Computed values

IBr in P2₁/c | DFT (LDA) | volume of the conventional unit cell (16 atoms) 523.9 Å³ | volume per atom 32.74 Å³
WMo₂Ru₅ in Fmm2 | DFT-HSE06 | unit cell volume (32 atoms) 450.7 Å³
In4AlPSb4 in R3m | DFT-PBEsol | cell volume V (hexagonal axes) 947.2 Å³ | number of formula units Z 3 | volume per atom 31.57 Å³
InGe₃N₅ in P2₁/c | DFT-r2SCAN | unit cell volume (Z = 4) 482.0 Å³